DFT-r2SCAN run on BaLaPd8B2 (barium lanthanum palladium boride) in No. 191 finished: intraband plasma frequency = 3.39 eV, root-mean-square Fermi velocity = 5.01 ×10⁵ m/s, ρ0 × λ = 23.6 ×10⁻¹⁶ Ω m², plasma frequency along the direction where it is lowest = 2.59 eV, ħω_p (max) = 4.60 eV, figure of merit ρλ along the optimal transport axis = 13.8 ×10⁻¹⁶ Ω m²
PBEsol with spin–orbit coupling run on WGe2 (tungsten digermanide) in No. 62 finished: dimensionless electron–phonon coupling (EPC) strength λ = 0.10, proportion of the total e-ph coupling strength λ carried by the three lowest-lying branches = 13 %, superconducting critical temperature Tc = 0.00 K, Tc^aniso = 0.00 K, γ (with electron-phonon mass enhancement) = 1.1 mJ/(K² mol of formula units), N_↑(EF) + N_↓(EF) = 0.15 per eV per atom
r2SCAN+rVV10 run on Nb-Mn compound NbMn2 in No. 139, (1 1 0) facet finished: E_surf = 2.34 J/m^2
r2SCAN+U run on Ca6Ni5O15 in P21 finished: Ca-projected ⟨ωph⟩ = 206 cm^-1, Ni-projected ⟨ωph⟩ = 342 cm^-1, O-projected ⟨ωph⟩ = 429 cm^-1